Calculated properties

According to LDA, inverse Heusler Fe2CoGa has a magnetic moment per atom of 1.18 μB per atom. As measured, Fe2CoGa (L2_1, Fm-3m) has a saturation moment per atom of 1.27 μB.
According to r2SCAN with spin–orbit coupling, Bi1 Br6 Mg1 Na1 in No. 163 has a VB spin splitting of 0.00 meV, a linear-in-k valence-band spin-splitting parameter of 0.00 eV Å, a conduction-band spin splitting Δ_c of 0.00 meV and a CB spin-splitting coefficient α of 0.00 eV Å.